Within r2SCAN, KIn(SeO3)2 (Pnma, orthorhombic) is found to have a mean Bader charge (K) of 0.88 e, a mean Bader charge (In) of 2.07 e, a mean Bader charge (Se) of 2.07 e and a mean Bader charge (O) of -1.18 e.

HfTiSi (I4/mmm, tetragonal) was studied in MACE-MPA-0 (machine-learned potential), where its lowest optical phonon at the zone centre (negative if imaginary) equals 103.9 cm⁻¹.

Interstitial Ta in AlTaO4 (C2/m) was studied in r2SCAN with HSE06 band edges, where its transition level above valence band (+5/+4) equals 2.29 eV, its transition level below conduction band (+5/+4) equals 3.45 eV, its transition level above valence band (+4/+3) equals 2.92 eV, its transition level below conduction band (+4/+3) equals 2.82 eV, its transition level above valence band (+3/+2) equals 3.80 eV and its transition level below conduction band (+3/+2) equals 1.94 eV.

SrV2O6(001) [Pnma] grown on AlGaAs2(100) [P-4m2] [zincblende (110)] was studied in r2SCAN+rVV10, where its work of separation equals 0.52 J/m², its shortest distance across equals 1.74 Å and its interface dipole equals 0.02 eV.

Within HSE06, Nd2CuGe2O8 (Cm, monoclinic) (remark: 4f levels left out) is found to have a calculated least direct gap of 4.08 eV.

Within BEEF-vdW, FeRu2 (P2_1/m, monoclinic) is found to have a density of states within about 0.4 eV of the Fermi level of 1.183 states/eV per atom and a largest spin moment on one atom of 1.842 μB.

Within r2SCAN+rVV10 shifted to the HSE06 gap, RbMnAuTe2 (Cmme, orthorhombic) is found to have a calculated onset above band gap of 0.18 eV, an onset of direct absorption at 10 per μm of 2.86 eV, a direct absorption at 589 nm of 0.00 per μm and an efficiency of an ideal solar cell 0.5 μm thick by direct absorption of 10.4 %.

Within r2SCAN, LaBS3 (Pna2_1, orthorhombic) (at 300 K) is found to have a lattice thermal conductivity within one 100 nm grain (a) of 0.85 W/(m K), a lattice thermal conductivity within one 100 nm grain (b) of 1.2 W/(m K) and a lattice thermal conductivity within one 100 nm grain (c) of 1.5 W/(m K).

BaMg3Cd2Bi4 (P-3m1, trigonal) was studied in r2SCAN, where its energy of formation equals -0.44 eV per atom.

Within r2SCAN+SOC, C9H11N3S2 (P-1, triclinic) is found to have a valence spin splitting of 0.00 meV, a valence spin splitting coefficient α of 0.00 eV Å, a conduction spin splitting of 0.00 meV and a conduction spin splitting coefficient α of 0.00 eV Å.

Within HSE06, CaPbMgCl6 (P-31c, trigonal) is found to have a calculated least direct gap of 5.22 eV, a calculated band gap with spin-orbit coupling of 4.23 eV and a calculated least direct gap with spin-orbit coupling of 4.24 eV.

Within r2SCAN, an amorphous SiO2/MoSe2 monolayer gate stack (remark: a learned potential made the glass; this method failed its lab check) is found to have an insulator density of 2.308 g/cm³ and an insulator's optical permittivity of 2.179.